cesium rubidium manganese chloride (CsRbMnCl₄) [P2₁/m] / r2SCAN+U+rVV10 / shortest Mn–Cl distance: 2.33 Å / shortest Rb–Cl distance: 3.26 Å / shortest Cs–Cl distance: 3.43 Å
intermetallic FePt₆Sn [P4/mmm] / DFT (r2SCAN) / K0: 233 GPa
intermetallic Sc₄Mo₃ [Cmme] / DFT (r2SCAN) / orbital-resolved DOS at EF for Sc 3d (eV⁻¹ per Sc atom): 0.68 / orbital-resolved DOS at EF for Mo 4d (eV⁻¹ per Mo atom): 0.66
C11H11N3O [P-1] / r2SCAN+rVV10 / energy above hull (E_hull): 191 meV/atom / cohesive energy: 5.02 eV per atom / density: 1.40 g/cm^3
nickel iridium indium boride (Ni₂IrInB) [P4/mmm] / DFT (r2SCAN) / interband contribution to ε2 at 0.5 eV: 20 / interband contribution to ε2 at 0.75 eV: 26 / interband contribution to ε2 at 1 eV: 26 / interband contribution to ε2 at 1.25 eV: 26 / interband contribution to ε2 at 1.5 eV: 23 / interband contribution to ε2 at 2 eV: 18
potassium copper antimonide (K₂CuSb) [Cmcm] / r2SCAN+rVV10 shifted to the HSE06 gap / refractive index for 589 nm light polarised parallel to the a-axis: 2.68 / index of refraction for b-polarized light (589 nm): 3.25 / refractive index for 589 nm light polarised parallel to the c-axis: 3.27
silver cadmium phosphide (Ag₄CdP₁₂) [P2₁/c], temperature: 300 / Boltzmann equation in the hybrid HSE06 / mean ratio of phonon linewidth to phonon frequency at 300 K from the Boltzmann equation with HSE06 force constants: 3.50 %
La2Pd2AsPO2 [P4mm], (101) surface, ending in As over PdO / DFT (r2SCAN) / WF: 4.15 eV